Computed values

r2SCAN gives scandium niobium beryllium carbide (ScNbBe$_{2}$C$_{2}$) (P$\bar{6}$m2) a total spin moment of 0.00 μB per formula unit.
rev-vdW-DF2 gives kieserite-type FeSO$_{4}$·H$_{2}$O (remark: in its own antiferromagnetic order) a total spin moment of 0.00 μB per formula unit.
r2SCAN predicts that the Ni-Ga-Al compound Ni$_{3}$GaAl (R$\bar{3}$m) has a total spin moment of 0.00 μB per formula unit.
r2SCAN gives Ti$_{19}$Ge$_{2}$S$_{36}$ (P$\bar{3}$m1) (remark: the magnetic order is undecided) a total spin moment of 1.06 μB per formula unit.
r2SCAN gives magnesium vanadium bromide (MgV$_{2}$Br$_{6}$) (C2/m) (remark: not the ground state) a total spin moment of 6.00 μB per formula unit.
HSE06 predicts that zinc tin telluride (Zn$_{2}$SnTe$_{4}$) (I$\bar{4}$) has a total spin moment of 0.00 μB per formula unit.
PBE gives CsBa4Pt4Au (Cm) a total spin moment of 0.00 μB per formula unit.
r2SCAN+rVV10 predicts that TlCu(CO3)(OH) (P63/m) (remark: the magnetic order is undecided) has a total spin moment of 1.00 μB per formula unit.